Computed values

Formula  Symmetry  System  Theory  Result
defect chalcopyrite manganese thiogallate  -  temperature: 300 K  DFT (r2SCAN)  cubic forces at classical thermal displacements percent of harmonic 19; four phonon percent of heat carrying phonons scattering 9; tunnelling percent of conductivity 1
Ba5Sb2OSe  P4/mmm  -  hybrid DFT (HSE06)  lowest optical phonon at the zone centre (negative if imaginary) -60.02 cm⁻¹
Au2BrCs3  Immm  -  r²SCAN + SOC  valence spin splitting 0.00 meV; valence spin splitting coefficient α 0.00 eV Å; conduction spin splitting 0.00 meV; conduction spin splitting coefficient α 0.00 eV Å
Br6Cs2FrK3  C2/m  -  DFT-PBEsol  mean electronic relative permittivity 2.687; long-wavelength refractive index (mean over directions) 1.639
Co2HfPt2Zn2Zr  P-4m2  -  hybrid DFT (HSE06)  calculated band gap 0.00 eV
Cs2PaRbSe4  P2/m  temperature: 300 K  r²SCAN+rVV10  frequency below which heat is carried in 100 nm grains (50%) 60 cm-1; frequency below which heat is carried in 100 nm grains (90%) 148 cm-1
HgBH3Te  P31  -  r²SCAN+rVV10  density 5.47 g/cm³; energy above competing phases 99 meV/atom; cohesive energy 2.74 eV/atom
Cl3I4Nb3Te  P3m1  -  r²SCAN+rVV10  bulk over shear modulus 1.68; longitudinal sound speed 2.90 km/s; transverse sound speed 1.67 km/s; mean sound speed 1.85 km/s; Debye temperature 179 K; minimum lattice thermal conductivity 0.36 W/(m K)